Task: estimate the r²SCAN+rVV10 result for Ba3Pb2Se2 (R-3m, No. 166).
Answer: unit-cell volume (hexagonal axes, Z = 3) 767.8 Å³

Q: What does HSEsol give for Nb6PtSn (Pm-3, No. 200)?
A: The unit-cell volume (Z = 1) is 138.6 Å³.

Task: estimate the MACE-MPA-0 (machine-learned potential) result for NbRh2 (Fd-3m).
Answer: unit-cell volume 373.9 Å³ and number of atoms in the cell 24

Q: What does DFT-LDA give for ordered Mg0.25Zn0.25Cd0.25Hg0.25Se (I-4, No. 82)?
A: The unit-cell volume (16 atoms) is 413.5 Å³.

Task: estimate the DFT (PBEsol) result for Cd5S2Se3 (R3m).
Answer: unit-cell volume (hexagonal axes) 801.2 Å³ and number of formula units Z 3

Q: What does r²SCAN+rVV10 give for Mg(O2)2 (magnesium superoxide) (Pna21, No. 33)?
A: The unit-cell volume is 251.6 Å³ and the number of atoms in the cell is 20.

Task: estimate the r²SCAN+rVV10 result for Ca5Hg3 (I4/mcm).
Answer: unit-cell volume (32 atoms) 963.5 Å³

Q: What does DFT (PBEsol) give for BaHfSn2O7 (Imma, No. 74)?
A: The unit-cell volume is 583.8 Å³ and the number of formula units Z is 4.

Task: estimate the DFT (PBE) result for InGaCuO4 (R3m, No. 160).
Answer: unit-cell volume (hexagonal axes, 21 atoms) 253.4 Å³

Q: What does DFT (PBE) give for MgZn2 (C2/c)?
A: The unit-cell volume is 204.0 Å³ and the number of formula units Z is 4.

Q: What does MACE-MPA-0 (machine-learned potential) give for HfS2 (Pca21)?
A: The unit-cell volume is 237.9 Å³ and the number of formula units Z is 4.

Q: What does DFT (PBEsol) give for Li6Cl4IBr (Cmmm)?
A: The unit-cell volume is 452.1 Å³ and the number of formula units Z is 2.